First-principles data

Compound & Symmetry & Case & Theory & Result \\
\hline
L21 TiFe$_2$Sn & - & [001]–[110] shear strain: +1.8% & HISS & calculated minimum vertical band gap 2.202 eV; energy difference ΔE with respect to the unstrained lattice 2.250 meV per atom; shearing stress (τ) 3.080 GPa \\
Y2PdN2 & I4/mmm & - & DFT (r2SCAN) & formation energy per atom -1.56 eV per atom \\
hexagonal Y$_3$Zr$_2$Sb$_3$ & P6$_3$/mcm, No. 193 & - & r2SCAN+rVV10 & absorption cross section per unit volume of a small sphere in water from 400 to 700 nm 17 μm²/μm³; absorption cross section per unit volume of a small sphere in water from 700 to 1350 nm 6.9 μm²/μm³ \\
K3VO4 & I-42m & - & hybrid DFT (HSE06) & calculated band gap 5.46 eV \\